First-principles data

| Compound | Symmetry | Theory | Result |
|---|---|---|---|
| Rb₂PaIr₃O₁₂ | R3̄m, #166 | r2SCAN | magnetisation 0.021 T; spin polarisation at Fermi level -8 % |
| LaPuCl6 | P-6 | r2SCAN+U | magnetisation 0.28 T |
| GdPtSn | P-62m | r2SCAN | magnetisation 1.27 T; spin polarisation at Fermi level 6 % |
| Cr₅Te₆ | P3̄1c, #163 | r2SCAN | magnetisation 0.77 T; spin polarisation at Fermi level 100 % |
| Rb3U3GeSe8 | R-3m | r2SCAN+rVV10 | magnetisation 0.17 T; spin polarisation at Fermi level 100 % |
| Y₃Mg₂ | R3̄c, #167 | r2SCAN | magnetisation 0.095 T; spin polarisation at Fermi level -4 % |
| Ta2VRu | Fm-3m | r2SCAN | magnetisation 0.15 T; spin polarisation at Fermi level -78 % |
| Na₄CuO₃ | Cc, #9 | r2SCAN | magnetisation 0.10 T |
| Mg2Ru5GaSi2 | P4/mbm | r2SCAN | magnetisation 0.17 T; spin polarisation at Fermi level -35 % |
| PuBr₂ | P6₃mc, #186 | r2SCAN+rVV10 | magnetisation 0.76 T; spin polarisation at Fermi level 100 % |
| Na₃Mn₄F₁₂ | Im3̄, #204 | r2SCAN+U | magnetisation 0.88 T; spin polarisation at Fermi level 100 % |
| CsBa₂PuO₅ | Immm, #71 | r2SCAN | magnetisation 0.19 T |
| GdB₁₂H₁₂ | Cc, #9 | r2SCAN | magnetisation 0.37 T; spin polarisation at Fermi level -34 % |
| NaTi₂I₆ | C2, #5 | r2SCAN+U+rVV10 | magnetisation 0.11 T |
| RbPa3S6 | P21/m | r2SCAN+rVV10 | magnetisation 0.18 T; spin polarisation at Fermi level 100 % |
| CaRh3O4 | Pm-3n | r2SCAN | magnetisation 0.14 T; spin polarisation at Fermi level -56 % |